1. MgZnSi2O6 [R3]: DFT-PBEsol conventional cell volume (hexagonal axes) 268.1 Å³, number of formula units Z 3, volume per atom 8.938 Å³
2. Ti3Ge [Cmcm]: optB88-vdW cell volume 256.9 Å³, number of formula units Z 4
3. alpha-Ga2O3 [R-3c]: DFT-HSE06 volume of the unit cell (hexagonal axes) 290.2 Å³, number of formula units Z 6
4. GaSI [Pmn2_1]: PET-OMat-S+D3(BJ) (machine-learned potential) cell volume 172.6 Å³, number of atoms in the cell 6
5. Sc2InS4 [C2/m]: DFT-r2SCAN conventional cell volume (Z = 4) 656.3 Å³, volume per atom 23.44 Å³
6. CsO3Cl [R3m]: PBE+D3 unit cell volume (hexagonal axes) 296.7 Å³, number of atoms in the cell 15
7. full-Heusler Sr2AuBi: DFT-r2SCAN conventional cell volume (16 atoms) 506.2 Å³
8. AlNbO4 [P2/c]: SevenNet-l3i5 (machine-learned potential) volume of the unit cell 125.0 Å³, number of atoms in the cell 12
9. rock-salt SnSe [Fm-3m]: rVV10 volume of the conventional unit cell 228.5 Å³, number of atoms in the cell 8
10. Ba4Al6O12Te [I-43m]: DFT-r2SCAN volume of the conventional unit cell (Z = 2) 886.2 Å³, volume per atom 19.27 Å³
11. Ni2GeSi [Pmn21]: DFT-PBEsol unit-cell volume (8 atoms) 99.97 Å³
12. TiTa2Si2 [P4/mbm]: DFT-r2SCAN unit cell volume 153.4 Å³, number of atoms in the cell 10, volume per atom 15.34 Å³
13. CsCl-type ScAg: rev-vdW-DF2 volume of the conventional unit cell (2 atoms) 39.76 Å³, volume per atom 19.88 Å³
14. CsTlTiF6 [P312]: DFT-PBEsol volume of the unit cell 200.5 Å³, number of formula units Z 1
15. V3Fe3Sn4 [P-3m1]: DFT-r2SCAN unit cell volume 342.6 Å³, number of atoms in the cell 20
16. Hf2CB [R-3m]: DFT-PBEsol conventional cell volume (hexagonal axes) 155.0 Å³, number of formula units Z 3, volume per atom 12.92 Å³
17. zinc-blende GdO: MACE-MPA-0 (machine-learned potential) (remark: not the ground state) unit cell volume 154.5 Å³, number of formula units Z 4
18. Pd2N2F3 [C2/m]: r2SCAN+rVV10 cell volume V (Z = 2) 211.5 Å³
19. Zn3BeTe4 [P-43m]: DFT-r2SCAN unit cell volume 216.2 Å³, number of atoms in the cell 8, volume per atom 27.02 Å³
20. W2Ti2S7Se [P3m1]: HSE06+D3(BJ) volume of the unit cell 211.7 Å³, number of formula units Z 1
21. Cs4Ag3CaF12 [Im-3m]: DFT-r2SCAN unit cell volume 707.6 Å³, number of formula units Z 2
22. wurtzite SiC: PET-OMat-S+D3(BJ) (machine-learned potential) unit cell volume 41.10 Å³, number of formula units Z 2
23. In4SnBi4 [I4/m]: r2SCAN+rVV10 unit cell volume 516.6 Å³, number of formula units Z 2
24. KScSe2 [P3m1]: DFT-r2SCAN unit cell volume 114.8 Å³, number of formula units Z 1, volume per atom 28.69 Å³